| Formula | Space group | Case | Method | Remark | Result | experiment |
|---|---|---|---|---|---|---|
| MnF2 | Pbcn | Al substituting for Mn, 1 in 8 | LDA+U | doubtful: the moment doesn't fit the electron count, so bands are partly filled on this k-mesh | calculated widest gap near the Fermi level 3.115 eV; calculated gap between filled and empty levels 0.000 eV | undoped MnF2 (phase not stated): band gap = 9.9 eV (polymorph uncertain) |
| tetragonal CsMgTlF₄ | I4mm | neutral point defect V(F) (2-fold site), supercell size: 35 atoms | HSE06 | - | calculated widest gap near the Fermi level 4.067 eV; calculated gap between filled and empty levels 0.603 eV; net spin moment of the cell 1 μB; largest spin moment on one atom 0.049 μB | - |